First-principles data

| crystal | symmetry | functional | bulk modulus B [GPa] |
|---|---|---|---|
| AsCa2NZn | P2_1/m | r2SCAN | 65 |
| γ′-Fe3NPd | - | r2SCAN | 206 |
| AgPd10Zn | C2/m | PBEsol | 189 |
| Ba2Pd4AuGe3 | P-4m2 | r2SCAN | 87 |